First-principles data

compound & space group & theory & remark & result \\
\hline
KLiTe & P4/nmm & HSEsol & - & conventional cell volume 174.2 Å³; number of formula units Z 2 \\
trigonal Mn₆CN₂ & #162 & DFT-r2SCAN & doubtful & conventional cell volume (9 atoms) 90.65 Å³ \\
B1 potassium iodide & - & rVV10 & - & conventional cell volume 344.6 Å³; number of atoms in the cell 8 \\
YPt2Cu & P4/mmm & DFT (LDA) & - & conventional cell volume (Z = 1) 63.21 Å³ \\
orthorhombic Fe₇Pt & #47 & DFT-PBEsol & - & conventional cell volume 94.44 Å³; number of formula units Z 1; volume per atom 11.80 Å³ \\
rhombohedral Tl₃VO₄ (thallium(I) orthovanadate) & #160 & DFT-r2SCAN & - & conventional cell volume (hexagonal axes) 473.0 Å³; number of formula units Z 3 \\
rhombohedral Mg₂Pd₃Al₂ & #166 & DFT-r2SCAN & - & conventional cell volume (hexagonal axes) 342.7 Å³; number of atoms in the cell 21 \\
rock salt yttrium monoantimonide & #225 & BEEF-vdW & - & conventional cell volume 242.0 Å³; number of atoms in the cell 8; volume per atom 30.25 Å³ \\
post-aragonite strontium carbonate & #59 & r2SCAN+rVV10 & - & conventional cell volume 113.8 Å³; number of formula units Z 2; volume per atom 11.38 Å³ \\
Hf3WAl2 & P-3m1 & DFT-PBEsol & - & conventional cell volume 108.7 Å³; number of atoms in the cell 6 \\
MgO & P63mc & DFT-PBE & - & conventional cell volume 146.6 Å³; number of atoms in the cell 12 \\
monoclinic Hf₉Si₈N₁₆ & #12 & DFT-r2SCAN & - & conventional cell volume 825.0 Å³; number of atoms in the cell 66 \\